compound, space group, functional, remark, result
Ti2PdC, R-3m, r²SCAN, -, "unit cell volume (hexagonal axes, Z = 3) 157.3 Å³"
Pt₄Mo, I4/m, EAM (force field), -, volume of the unit cell (Z = 2) 152.4 Å³; volume per atom 15.24 Å³
ZrNbNiSi2, C2/m, r²SCAN, -, conventional cell volume (20 atoms) 300.7 Å³
InAg₃Mg₂La₃, Amm2, r²SCAN, -, cell volume V 469.1 Å³; number of formula units Z 2
AuCuPt₂Mn₄, C222, GGA-PBEsol, -, unit cell volume 219.3 Å³; number of formula units Z 2
Al₃GaPSb₃, R3m, GGA-PBEsol, -, unit cell volume (hexagonal axes) 644.9 Å³; number of formula units Z 3
CuNiFe₂Er₂Tb₂C₄, P4̄m2, r²SCAN, -, unit cell volume 367.9 Å³; number of formula units Z 2
Mn2SiGe, P21, HISS, doubtful, conventional cell volume (8 atoms) 133.3 Å³
Ruddlesden-Popper Zr₂Ba₃S₇, P4₂/mnm, rVV10, -, cell volume (Z = 4) 1306 Å³
ThBC, C2/m, r²SCAN+rVV10, -, unit cell volume 181.3 Å³; number of formula units Z 4
GeBi₂Sb₂Te₇, P3̄m1, DFT-LDA, -, volume of the unit cell (Z = 1) 372.2 Å³
Ir₃MoTa₂, Pmc2₁, MACE-MPA-0 (machine-learned potential), -, unit cell volume 188.8 Å³; number of formula units Z 2; volume per atom 15.73 Å³